Calculations on CsNBr [P$\bar{3}$m1, #164] with r2SCAN yield a band gap E$_{g}$ neglecting spin-orbit coupling (r2SCAN) of 4.20 eV.

Calculations on Rb3Y2(BO3)3 [Pna21] with r2SCAN yield a band gap E$_{g}$ neglecting spin-orbit coupling (r2SCAN) of 4.92 eV.

Calculations on superhydrous phase B (Mg$_{10}$Si$_{3}$O$_{14}$(OH)$_{4}$) [Pnnm, #58] with r2SCAN yield a band gap E$_{g}$ neglecting spin-orbit coupling (r2SCAN) of 6.09 eV.

Calculations on omeiite (OsAs2) [Pnnm] with r2SCAN yield a band gap E$_{g}$ neglecting spin-orbit coupling (r2SCAN) of 0.80 eV. In experiments on it, the optical gap is 0.9 eV (298 K, approximate, diffuse reflectance).

Calculations on SrSn3S4 [Pm] with r2SCAN yield a band gap E$_{g}$ neglecting spin-orbit coupling (r2SCAN) of 1.33 eV.

With r2SCAN, we obtain for AgBiGe$_{2}$O$_{6}$ [C2/c, #15] a band gap E$_{g}$ neglecting spin-orbit coupling (r2SCAN) of 2.82 eV.

With r2SCAN, we obtain for K$_{2}$PbTeO$_{6}$ [R3, #146] a band gap E$_{g}$ neglecting spin-orbit coupling (r2SCAN) of 2.16 eV.

Calculations on Sr$_{2}$SeF$_{2}$ [I4/mmm, #139] with r2SCAN yield a band gap E$_{g}$ neglecting spin-orbit coupling (r2SCAN) of 3.59 eV.

Calculations on Tl$_{2}$Ag$_{2}$ThS$_{4}$ [C2/m, #12] with r2SCAN yield a band gap E$_{g}$ neglecting spin-orbit coupling (r2SCAN) of 1.56 eV.

With r2SCAN, we obtain for BaF7Ta [P21/c, no. 14] a band gap E$_{g}$ neglecting spin-orbit coupling (r2SCAN) of 5.35 eV.

Calculations on Sr$_{3}$Ge$_{2}$O$_{7}$ [I4/mmm, #139] with r2SCAN yield a band gap E$_{g}$ neglecting spin-orbit coupling (r2SCAN) of 2.32 eV.

Calculations on thallium carbodiimide [P$\bar{1}$, #2] with r2SCAN yield a band gap E$_{g}$ neglecting spin-orbit coupling (r2SCAN) of 1.81 eV.

Calculations on LiAcSbH [P3m1, #156] with r2SCAN yield a band gap E$_{g}$ neglecting spin-orbit coupling (r2SCAN) of 1.77 eV.

With r2SCAN, we obtain for Rb$_{5}$CuSb$_{2}$ [R$\bar{3}$m, #166] a band gap E$_{g}$ neglecting spin-orbit coupling (r2SCAN) of 1.22 eV.